Simulation summary

| Compound | Space group | Theory | Reflectance (450 nm) [%] | Reflectance (550 nm) [%] | Reflectance (633 nm) [%] | Reflectance (650 nm) [%] |
|---|---|---|---|---|---|---|
| InTiZr3 | Cmcm, no. 63 | r2SCAN | 53 | 56 | 59 | 60 |